DFT results

1. hexagonal La6FeTl2 in P-62m, gap: HSE06: Meep, on r2SCAN+rVV10 mask's best-focus shift between two pitches 13.9 nm, photomask dense-line image contrast 93.1 %
2. MgCdSi2As4 in I-4, gap: own: Meep, on r2SCAN with the gap of VASP's r2SCAN mask's best-focus shift between two pitches 9.2 nm, photomask dense-line image contrast 93.0 %